Calculated properties

## Y2FePt3Si4 (P-4m2)
SevenNet-l3i5 (machine-learned potential) results
volume of the unit cell (Z = 1): 167.0 Å³

## BaZrTeO6 (#163)
r²SCAN results
unit-cell volume (Z = 2): 291.8 Å³

## Hf2NH (#164)
GGA-PBEsol results
unit-cell volume: 45.56 Å³
number of atoms in the cell: 4
volume per atom: 11.39 Å³

## FePdB2 (Amm2)
GGA-PBEsol results
unit cell volume (Z = 2): 72.31 Å³

## TaSbSe5 (I4mm)
GGA-PBEsol results
volume of the conventional unit cell (Z = 2): 625.2 Å³

## rutile-type IrO2
optB88-vdW results
volume of the conventional unit cell: 65.18 Å³
number of atoms in the cell: 6
volume per atom: 10.86 Å³

## HfCo3C2 (#191)
GGA-PBE results
unit-cell volume (Z = 1): 58.69 Å³

## PdPt7Ge2 (#8)
SCAN+rVV10 results
unit cell volume (20 atoms): 311.2 Å³

## ordered AgTa0.5Nb0.5O3 (#148)
WC results
volume of the conventional unit cell (hexagonal axes, 30 atoms): 359.9 Å³

## LiBiCl2Br2 (#65)
PBE+D3(BJ) results
unit-cell volume: 339.6 Å³
number of formula units Z: 2

## Pb4BeS4Te (#87)
r²SCAN results
volume of the unit cell (Z = 2): 508.1 Å³
volume per atom: 25.40 Å³

## ZrTcAl (Cmcm)
r²SCAN results
unit cell volume: 407.8 Å³
number of formula units Z: 8

## CuSCN (Pbca)
vdW-DF3-opt2 results
volume of the conventional unit cell (32 atoms): 515.2 Å³

## Au2SnSb2 (#166)
r2SCAN+D3(BJ) results
unit cell volume (hexagonal axes, Z = 3): 354.1 Å³
volume per atom: 23.61 Å³

## fcc Al
PET-MAD-S 1.6 (machine-learned potential) results
unit cell volume: 63.72 Å³
number of atoms in the cell: 4
volume per atom: 15.93 Å³

## cubic ScF3
PBE0 results
unit cell volume: 65.56 Å³
number of atoms in the cell: 4

## TlMgGaI2Br4 (#5)
GGA-PBEsol results
conventional cell volume: 599.9 Å³
number of atoms in the cell: 18

## Pt5In (Cmmm)
r²SCAN results
volume of the conventional unit cell: 190.6 Å³
number of formula units Z: 2

## Ni (#225)
LDA results
cell volume V (4 atoms): 40.34 Å³
volume per atom: 10.08 Å³

## GeTaO4 (Pnna)
r²SCAN results
unit cell volume: 559.2 Å³
number of atoms in the cell: 48
volume per atom: 11.65 Å³

## NbSi4C5 (#82)
PET-OMAD-S (machine-learned potential) results
volume of the conventional unit cell: 222.9 Å³
number of atoms in the cell: 20

## NaCuSe (#129)
GGA-PBE results
volume of the conventional unit cell: 116.3 Å³
number of atoms in the cell: 6

## Hf2Cu2Sn (P4/mbm)
r²SCAN results
unit cell volume (10 atoms): 175.6 Å³

## L12 AlNi3
r²SCAN results
unit cell volume (Z = 1): 43.83 Å³